Computed values

orthorhombic FeCoB$_2$ in Amm2, #38 by r²SCAN (remark: doubtful) → magnetic moment 0.50 μB/formula unit
rhombohedral LiMg$_6$CrV$_6$O$_{14}$ in R-3, #148 by r2SCAN+U → magnetic moment 0.00 μB/formula unit
MnIr3Al2 in P-3m1 by HSE06 (remark: other calculations of this phase find no net moment) → magnetic moment 4.49 μB/formula unit
C15 ZrMo2 in Fd-3m by PBE → magnetic moment 0.00 μB/formula unit
tetragonal SrMgBi$_2$ in I4/mmm, #139 by r²SCAN → magnetic moment 0.00 μB/formula unit
tetragonal Fe$_3$Te in P4/nmm, #129 by r2SCAN+rVV10 (remark: the magnetic order is undecided) → magnetic moment 0.00 μB/formula unit
hexagonal Ti$_2$Mn$_3$Ge in P6$_3$/mmc, #194 by r²SCAN (remark: the magnetic order is undecided) → magnetic moment 1.05 μB/formula unit
BiRuLa2O6 in R3 by WC (remark: another spin order may be lower) → magnetic moment 1.0 μB/formula unit
LiRh2O4 in Fd-3m by r²SCAN → magnetic moment 1.00 μB/formula unit
MnSiO3 in Pmma by TASK (remark: not the ground state) → magnetic moment 5.00 μB/formula unit
tetragonal Na$_3$LaN in P4/nmm, #129 by r²SCAN → magnetic moment 0.00 μB/formula unit
trigonal Ag$_2$MnTi$_2$S$_6$ in P-31m, #162 by r²SCAN → magnetic moment 0.00 μB/formula unit
Tb2Zr2O7 in Fd-3m by r²SCAN (remark: 4f moments left out) → magnetic moment 0.00 μB/formula unit
tetragonal sodium germanide in I4$_1$/a, #88 by r²SCAN → magnetic moment 0.00 μB/formula unit
tetragonal GdCu$_2$O$_4$ in I4$_1$/a, #88 by vdW-DF-cx+U (remark: other calculations of this phase find no net moment) → magnetic moment 7.87 μB/formula unit
trigonal Ce$_2$STeH$_2$ in P-3m1, #164 by MS1 (remark: another spin order may be lower) → magnetic moment 2.00 μB/formula unit
tetragonal K$_3$MoH$_8$ in I-42m, #121 by r²SCAN → magnetic moment 0.00 μB/formula unit
CaMnNiO4 in Pmmn by PBE+U → magnetic moment 0.00 μB/formula unit
IrPtCo6Si4 in Pm by HSE06 (remark: another spin order may be lower) → magnetic moment 5.46 μB/formula unit
LiZnBe2AlS5 in Cmc21 by r2SCAN+rVV10 → magnetic moment 0.00 μB/formula unit
FeTaF6 in Fm-3m by r2SCAN+rVV10 (remark: another spin order may be lower) → magnetic moment 3.00 μB/formula unit
orthorhombic RbPbAsO$_4$ in Pnma, #62 by r2SCAN+rVV10 → magnetic moment 0.00 μB/formula unit
Rb2MoO4 in Pnma by PBEsol → magnetic moment 0.00 μB/formula unit
hexagonal Y$_3$Pt$_2$In$_3$ in P-62m, #189 by r2SCAN+rVV10 → magnetic moment 0.00 μB/formula unit
triclinic CuGaCOCl$_4$ in P-1, #2 by r2SCAN+D4 → magnetic moment 0.00 μB/formula unit
cubic Cu$_3$Re$_4$O$_{12}$ in Im-3, #204 by r2SCAN+U → magnetic moment 1.00 μB/formula unit
CoPt2Ni3 in P-3m1 by r²SCAN → magnetic moment 4.98 μB/formula unit
LaMg2ScO5 in P21/c by r²SCAN → magnetic moment 0.00 μB/formula unit
orthorhombic NiBi$_3$ in Pnma, #62 by r2SCAN+rVV10 → magnetic moment 0.00 μB/formula unit
trigonal InMnGaBr$_6$ in P312, #149 by B3LYP (remark: another spin order may be lower) → magnetic moment 5.00 μB/formula unit
BiAsTe2S in P3m1 by r2SCAN+D4 → magnetic moment 0.00 μB/formula unit
rhombohedral RbVF$_6$ in R-3m, #166 by r2SCAN+rVV10 → magnetic moment 0.00 μB/formula unit